Computed values

At the r2SCAN+U level, Ca2MnWO6 (P21/c) shows a net magnetic moment of 0.00 μB/formula unit.

According to r2SCAN+rVV10, monoclinic Se11Br2 (C2) has a net magnetic moment of 0.00 μB/formula unit.

According to r²SCAN, triclinic CdMo3S4 (P1) has a net magnetic moment of 0.00 μB/formula unit.

At the r2SCAN+rVV10 level, rhombohedral HgIn2Te4 (R3) shows a net magnetic moment of 0.00 μB/formula unit.

According to r²SCAN, orthorhombic HfTcSb (Pnma) has a net magnetic moment of 0.00 μB/formula unit.

According to PBE+U, orthorhombic RbNiF4 (Pmmn) has a net magnetic moment of 0.00 μB/formula unit.

According to r²SCAN, tetragonal Li2In3Sn3 (I-4m2) has a net magnetic moment of 0.00 μB/formula unit.

At the r2SCAN+rVV10 level, Mg3CdO4 (Pmn21) shows a net magnetic moment of 0.00 μB/formula unit.